DFT results

Q: What does PBEsol give for TiSnS4 in Imma?
A: The cell volume is 507.6 Å³, the number of atoms in the cell is 24 and the volume per atom is 21.15 Å³.